ordered YInSe₂.₅S₀.₅ in Cm by r2SCAN+D3(BJ) → shortest distance from Se to its first shell of neighbours 2.531 Å, longest distance from Se to its first shell of neighbours 2.770 Å